First-principles data

r2SCAN meta-GGA gives Ba$_3$PdZn (#11) a 5p orbital population per Ba atom (occupied states) of 6.0, an E$_F$-referenced center of mass of the occupied Ba 5p partial DOS of -14.42 eV, a 4d orbital population per Pd atom (occupied states) of 9.7, an E$_F$-referenced center of mass of the occupied Pd 4d partial DOS of -2.77 eV, a 3d orbital population per Zn atom (occupied states) of 10 and an E$_F$-referenced center of mass of the occupied Zn 3d partial DOS of -7.32 eV.
r2SCAN meta-GGA predicts that BiHf$_2$Zr (#123) has a 5d orbital population per Hf atom (occupied states) of 3.0, an E$_F$-referenced center of mass of the occupied Hf 5d partial DOS of -1.57 eV, a 4d orbital population per Zr atom (occupied states) of 3.2, an E$_F$-referenced center of mass of the occupied Zr 4d partial DOS of -1.17 eV, a 6s orbital population per Bi atom (occupied states) of 1.6 and an E$_F$-referenced center of mass of the occupied Bi 6s partial DOS of -11.78 eV.
r2SCAN meta-GGA predicts that La2Si3O9 (C2/m) has a 5d orbital population per La atom (occupied states) of 1.1, an occupied La 5d band centre relative to the VBM of -2.77 eV, a 4f orbital population per La atom (occupied states) of 0.2, an occupied La 4f band centre relative to the VBM of -1.73 eV, a 3p orbital population per Si atom (occupied states) of 0.9 and an occupied Si 3p band centre relative to the VBM of -4.82 eV.
r2SCAN+rVV10 gives C$_{22}$H$_{20}$CoN$_6$O$_{10}$ (#2) a 3d orbital population per Co atom (occupied states) of 7.2, an occupied Co 3d band centre relative to the VBM of -1.85 eV, a 2p orbital population per C atom (occupied states) of 2.5, an occupied C 2p band centre relative to the VBM of -6.09 eV, a 2p orbital population per O atom (occupied states) of 4.7 and an occupied O 2p band centre relative to the VBM of -5.08 eV.
r2SCAN+U gives Ca$_3$MnO$_8$Sr$_4$ (#166) a 3d orbital population per Mn atom (occupied states) of 5.2, an occupied Mn 3d band centre relative to the VBM of -2.72 eV, a 2p orbital population per O atom (occupied states) of 5.4 and an occupied O 2p band centre relative to the VBM of -1.80 eV.
r2SCAN+rVV10 gives As$_2$GeLa$_4$Te (#10) a 5d orbital population per La atom (occupied states) of 2.0, a 4f orbital population per La atom (occupied states) of 0.2, an E$_F$-referenced center of mass of the occupied La 4f partial DOS of -1.51 eV, a 4s orbital population per Ge atom (occupied states) of 1.4, an E$_F$-referenced center of mass of the occupied Ge 4s partial DOS of -7.14 eV and a 4p orbital population per Ge atom (occupied states) of 3.1.
r2SCAN+rVV10 predicts that Rb$_2$S$_2$SeSi (#12) has a 4p orbital population per Rb atom (occupied states) of 6.0, an occupied Rb 4p band centre relative to the VBM of -10.22 eV, a 3p orbital population per Si atom (occupied states) of 2.2, a 4p orbital population per Se atom (occupied states) of 4.9, an occupied Se 4p band centre relative to the VBM of -1.09 eV and a 3p orbital population per S atom (occupied states) of 4.9.
r2SCAN meta-GGA predicts that Co$_4$FeV$_3$ (#38) has a 3d orbital population per V atom (occupied states) of 4.0, an E$_F$-referenced center of mass of the occupied V 3d partial DOS of -2.35 eV, a 3d orbital population per Fe atom (occupied states) of 6.8, an E$_F$-referenced center of mass of the occupied Fe 3d partial DOS of -2.46 eV, a 3d orbital population per Co atom (occupied states) of 7.8 and an E$_F$-referenced center of mass of the occupied Co 3d partial DOS of -2.74 eV.
r2SCAN meta-GGA predicts that Ca$_5$O$_{15}$Ta$_4$ (#165) has a 5d orbital population per Ta atom (occupied states) of 2.4, an occupied Ta 5d band centre relative to the VBM of -3.23 eV, a 2p orbital population per O atom (occupied states) of 5.1 and an occupied O 2p band centre relative to the VBM of -1.79 eV.
r2SCAN meta-GGA gives AlCaNbO$_5$ (#15) a 3p orbital population per Al atom (occupied states) of 0.7, an occupied Al 3p band centre relative to the VBM of -3.00 eV, a 4d orbital population per Nb atom (occupied states) of 2.5, an occupied Nb 4d band centre relative to the VBM of -3.56 eV, a 2p orbital population per O atom (occupied states) of 5.1 and an occupied O 2p band centre relative to the VBM of -1.98 eV.
r2SCAN+U+rVV10 predicts that Cl$_8$CsHg$_2$Mn (#2) has a 3p orbital population per Cl atom (occupied states) of 5.5 and an occupied Cl 3p band centre relative to the VBM of -1.67 eV.
r2SCAN+rVV10 gives AgTe$_6$W$_6$ (#12) a 4d orbital population per Ag atom (occupied states) of 9.9, an E$_F$-referenced center of mass of the occupied Ag 4d partial DOS of -4.29 eV, a 5d orbital population per W atom (occupied states) of 5.0, an E$_F$-referenced center of mass of the occupied W 5d partial DOS of -2.66 eV, a 5s orbital population per Te atom (occupied states) of 1.8 and an E$_F$-referenced center of mass of the occupied Te 5s partial DOS of -11.35 eV.